## MgIBr (P-3m1)
DFT-r2SCAN results
volume of the unit cell: 191.8 Å³
number of formula units Z: 2